Q: What does DFT-HSE06 give for Ag$_2$GaTe$_2$Br [I-4m2]?
A: The magnetic moment is 0.00 μB per atom.

Q: What does DFT-r2SCAN give for Lu$_2$ReO$_5$ [I4/m]?
A: The magnetic moment is 0.00 μB per atom.